DFT results

| Formula | Symmetry | Case | Theory | Band gap of the bands used, in HSE06 with spin-orbit coupling, negative for an overlap [eV] |
|---|---|---|---|---|
| rhombohedral ZnNiO3 | #148 | temperature: 600, bands: hse06, doping: 21 | r2SCAN's bands fitted to HSE06's (with spin-orbit coupling) | 2.58 |